{"compound": "BaAgP", "space_group": "P63/mmc, No. 194", "method": "r2SCAN+rVV10", "mass per unit volume [g/cm³]": 5.95, "energy relative to competing phases [meV per atom]": -62, "cohesive energy E_c [eV atom⁻¹]": 3.87}
{"compound": "LiBS2", "space_group": "I-42d, No. 122", "method": "DFT-r2SCAN", "mass per unit volume [g/cm³]": 2.30, "cohesive energy E_c [eV atom⁻¹]": 4.34}
{"compound": "Ca2WPN5", "space_group": "Cc, No. 9", "method": "DFT-r2SCAN", "mass per unit volume [g/cm³]": 4.16, "cohesive energy E_c [eV atom⁻¹]": 5.40}
{"compound": "LuTaOs2", "space_group": "Fm-3m, No. 225", "method": "DFT-r2SCAN", "mass per unit volume [g/cm³]": 18.11, "energy relative to competing phases [meV per atom]": 45, "cohesive energy E_c [eV atom⁻¹]": 7.56, "density of states at the Fermi level [per eV per atom]": 0.11}
{"compound": "Cu2(OH)3Cl", "space_group": "C2/m, No. 12", "method": "DFT-r2SCAN", "mass per unit volume [g/cm³]": 3.76, "energy relative to competing phases [meV per atom]": 5, "cohesive energy E_c [eV atom⁻¹]": 3.65, "measured": "Cu2(OH)3Cl (phase not stated): density 3.75 g/cm³ (298 K)"}
{"compound": "Ba3W2O5N2", "space_group": "I4/mmm, No. 139", "method": "DFT-r2SCAN", "mass per unit volume [g/cm³]": 8.17, "cohesive energy E_c [eV atom⁻¹]": 5.99}
{"compound": "YO(OH)", "space_group": "Pmn21", "method": "DFT-PBE", "mass per unit volume [g/cm³]": 4.30, "energy relative to competing phases [meV per atom]": 20, "cohesive energy E_c [eV atom⁻¹]": 5.80}
{"compound": "ZrCoGe", "space_group": "Pnma", "method": "DFT-r2SCAN", "mass per unit volume [g/cm³]": 7.90, "energy relative to competing phases [meV per atom]": -54, "cohesive energy E_c [eV atom⁻¹]": 5.45, "density of states at the Fermi level [per eV per atom]": 0.64}